Computed values

* cubic Al (100) on an orthorhombic Zn2SnO4 (001) [spinel (100)] substrate: r2SCAN+rVV10 closest atomic contact across the interface 1.76 Å, interface dipole Δ 0.338 eV
* cubic Ta (110) on a trigonal GeO2 (10-10) substrate: r2SCAN+rVV10 closest atomic contact across the interface 2.10 Å, interface dipole Δ -0.519 eV
* hexagonal V2AlC (0001) on a tetragonal CsAuCl3 (112) substrate: r2SCAN+rVV10 closest atomic contact across the interface 2.34 Å, interface dipole Δ -0.70 eV
* rhombohedral PdCoO2 (0001) on a TiO2 (101) (I41/amd) substrate: r2SCAN+rVV10 closest atomic contact across the interface 1.96 Å, interface dipole Δ -0.80 eV
* rhombohedral Pt3Te4 (0001) on a monoclinic Ta2O5 (110) substrate: r2SCAN+rVV10 closest atomic contact across the interface 2.96 Å, interface dipole Δ -0.797 eV
* cubic InAs (100) on a tetragonal ZnSnAs2 (100) substrate, coincidence cell 3: r2SCAN+rVV10 minimum atom–atom separation across the interface 2.42 Å
* hexagonal NbSi2 (10-10) on a tetragonal MnF2 (100) substrate: r2SCAN+rVV10 closest atomic contact across the interface 1.81 Å, interface dipole Δ -1.23 eV
* hexagonal Cd (0001) on a cubic AlSb (111)B substrate, coincidence cell 2: r2SCAN+rVV10 closest atomic contact across the interface 2.73 Å, interface dipole Δ -0.522 eV
* Fm-3m ZrN(100) on I41md NbP(001): r2SCAN+rVV10 closest atomic contact across the interface 2.17 Å
* tetragonal ZrO2 (001) on an orthorhombic SrBi2Ta2O9 (100) substrate: r2SCAN+rVV10 closest atomic contact across the interface 2.12 Å
* cubic Rh (110) on a cubic SiGe (110) substrate: r2SCAN+rVV10 closest atomic contact across the interface 2.28 Å, interface dipole Δ -0.375 eV
* cubic CuAu3 (100) on a monoclinic Al2O3 (100) substrate: r2SCAN+rVV10 closest atomic contact across the interface 2.61 Å, interface dipole Δ 1.39 eV